Computed values

- ZrPtCoZn [I-4m2, tetragonal]: HSEsol (remark: another spin order may be lower) net magnetic moment 1.01 μB per formula unit
- Th2FeSi3 [P6/mmm, hexagonal]: r2SCAN+rVV10 net magnetic moment 0.00 μB per formula unit